EAM (force field) predicts that PdCoFe2 [P-6m2, No. 187] has a conventional cell volume (Z = 1) of 49.62 Å³. PET-MAD-S 1.6 (machine-learned potential) gives ZnMgSSe [P3m1, No. 156] a unit cell volume of 91.21 Å³ and a number of formula units Z of 1. DFT (r2SCAN) gives Pd7Ca [Fm-3m, No. 225] a unit cell volume (Z = 4) of 505.0 Å³ and a volume per atom of 15.78 Å³. hybrid DFT (HSE06) gives ReTa3CuBi11O28 [P1, No. 1] a unit cell volume (44 atoms) of 667.0 Å³ and a volume per atom of 15.16 Å³. BLYP predicts that Ti3NbSi2Ge2 [Pmmm, No. 47] has a conventional cell volume (8 atoms) of 134.7 Å³. GFN1-xTB (tight binding) predicts that SnSi9 [I-4] has a unit cell volume of 454.0 Å³ and a number of formula units Z of 2. SCAN gives Zr2SnSrO6 [R3, No. 146] a volume of the conventional unit cell (hexagonal axes) of 469.6 Å³ and a number of atoms in the cell of 30. PET-OMAD-S (machine-learned potential) gives HgMgSe2 [Pmn21, No. 31] a volume of the unit cell of 219.3 Å³ and a number of formula units Z of 2. PBE+D3(BJ) gives Mg10GeBi [C2, No. 5] a volume of the unit cell (24 atoms) of 520.7 Å³ and a volume per atom of 21.69 Å³. hybrid DFT (HSE06) predicts that Ga2Se2Te [I41md, No. 109] has a conventional cell volume (20 atoms) of 588.1 Å³. MACE-MPA-0 (machine-learned potential) gives Ag5CuSn2 [Pmm2] a unit cell volume of 149.1 Å³ and a number of atoms in the cell of 8. hybrid DFT (HSE06) predicts that SnRbBr3 [Pnma, No. 62] has a unit cell volume (20 atoms) of 756.4 Å³ and a volume per atom of 37.82 Å³.